Compound & Space group & Functional & Result \\
\hline
strontium iodide (SrI2) & Pbca, No. 61 & r²SCAN+rVV10 & V_zz(Sr) -1.39 ×10²¹ V/m²; asymmetry parameter η of the Sr EFG tensor 0.75; Sr NQCC (absolute value) 10.3 MHz; highest NQR transition frequency for Sr 1.63 MHz \\
InAuBa3 & Fmmm, No. 69 & r2SCAN meta-GGA & V_zz(In) -4.65 ×10²¹ V/m²; asymmetry parameter η of the In EFG tensor 0.86; In NQCC (absolute value) 86.9 MHz; highest NQR transition frequency for In 13.6 MHz \\
AuBaGe & P213, No. 198 & r2SCAN meta-GGA & V_zz(Ba) -1.44 ×10²¹ V/m²; asymmetry parameter η of the Ba EFG tensor 0.00; Ba NQCC (absolute value) 8.20 MHz; highest NQR transition frequency for Ba 4.10 MHz; asymmetry parameter η of the Ge EFG tensor 0.00 \\
Chevrel-phase Mo6YSe8 & - & r2SCAN meta-GGA & V_zz(Y) -8.55 ×10²¹ V/m²; asymmetry parameter η of the Y EFG tensor 0.00; V_zz(Mo) -3.19 ×10²¹ V/m²; asymmetry parameter η of the Mo EFG tensor 0.98; Mo NQCC (absolute value) 1.70 MHz; highest NQR transition frequency for Mo 0.450 MHz \\